Calculated properties

When AlZn$_2$Ba$_2$ (No. 71) is calculated with LDA, the volume is 27 A^3/atom.
We ran r2SCAN on the B 1s core level of MnB (Cmcm) (reference: ZrB2, in space group 191) and found that its binding energy with respect to E$_F$ is 187.66 eV, its BE shift is -0.24 eV, its initial-state CLS is -0.06 eV and its final-state contribution to the core-level shift is -0.18 eV.
We ran r2SCAN on Zr$_3$CN$_2$ (No. 164) and found that its 450 nm reflectance is 15 %, its 550 nm reflectance is 43 %, its 633 nm reflectance is 78 % and its 650 nm reflectance is 81 %.
We ran MS1 on Mg2AlGa3O8 (R-3m) (+3% shear strain between [11-20] and [1-100]) and found that its strain energy per atom is 3.235 meV/atom and its shear stress component is 3.212 GPa.
We ran HSE06 on Cr2(SO4)3 (R-3) and found that its calculated E$_g$^dir is 4.87 eV.
We ran HSE06+D3 on Sb$_2$OSe$_2$ (No. 129) and found that its calculated electronic band gap is 0.1 eV.
When Zn0.375Cd0.1875Mg0.4375Se/Zn0.8125Mg0.1875Se0.8125Te0.1875 on GaAs(001) is calculated with HSE06 + SOC, the conduction band offset ΔE$_c$ (positive if lower in the first layer) is 0.188 eV, the valence band offset ΔE$_v$ (positive if lower in the second layer) is -0.524 eV, the calculated band gap of the first layer is 2.515 eV and the calculated band gap of the second layer is 2.179 eV.
We ran r2SCAN on CrVSi$_4$ (No. 12) and found that its number of electrons in occupied 3d states per V atom is 4.3, its V 3d-band center vs. E$_F$ (occupied states) is -1.83 eV, its number of electrons in occupied 3d states per Cr atom is 5.6, its Cr 3d-band center vs. E$_F$ (occupied states) is -2.00 eV, its number of electrons in occupied 3p states per Si atom is 2.7 and its Si 3p-band center vs. E$_F$ (occupied states) is -4.68 eV.
When Rh$_2$HfY (No. 123) is calculated with r2SCAN, the elastic stiffness C11 is 221 GPa, the elastic stiffness C12 is 119 GPa, the elastic stiffness C13 is 116 GPa, the elastic stiffness C33 is 211 GPa, the elastic stiffness C44 is 45.0 GPa and the elastic stiffness C66 is 20.9 GPa.
We ran r2SCAN on RuGaO$_4$ (No. 65) and found that its bulk elastic modulus is 198 GPa.
We ran r2SCAN+rVV10 on In$_2$BaP$_2$ (No. 14) and found that its E$_{hull}$ is 35 meV/atom, its cohesive energy E$_c$ is 3.66 eV atom⁻¹ and its theoretical density is 5.19 g cm⁻³.
We ran r2SCAN+U on NiP2O6 (C2/c) (at 600 K) and found that its κ$_L$ ∥ a (within one 100 nm grain) is 2.7 W m⁻¹ K⁻¹, its lattice thermal conductivity along the b axis within a single 100 nm grain is 2.4 W m⁻¹ K⁻¹ and its grain-interior phonon thermal conductivity parallel to c at 100 nm grain size is 5.7 W m⁻¹ K⁻¹.